DFT results

When orthorhombic perovskite strontium hafnate in Pnma, orthorhombic is calculated with DFT (r2SCAN), the temperature derivative of the energy gap at 300 K is -0.68 meV/K, the band gap ZPR is -644 meV, the band gap renormalization at 300 K is -760 meV, the temperature-induced bandgap shift from 0 K to 300 K is -116 meV and the orientationally averaged clamped-ion permittivity is 4.10.
We ran hybrid DFT (HSE06) on As substituting for Se in BeCu2SiSe4 in I-42m (5% As) and found that its calculated widest DOS gap near the Fermi level E$_{F}$ is 0.826 eV, its calculated energy gap between occupied and unoccupied states is 0.645 eV, its total spin moment m$_{s}$ of the cell is 1 μB and its largest atomic spin magnetic moment is 0.217 μB.
We ran DFT (r2SCAN) on YMgAu$_{4}$Ga$_{2}$ in R$\bar{3}$m, rhombohedral and found that its volume-normalised absorption cross-section of a small spherical particle in water over 400–700 nm is 20 μm²/μm³ and its volume-normalised absorption cross-section of a small spherical particle in water over 700–1350 nm is 2.4 μm²/μm³.
When PtVTe$_{2}$ in P2$_{1}$/c, monoclinic is calculated with r²SCAN+rVV10, the average atomic basin volume of platinum from Bader analysis is 20.7 Å3, the average atomic basin volume of vanadium from Bader analysis is 11.0 Å3 and the average atomic basin volume of tellurium from Bader analysis is 31.6 Å3.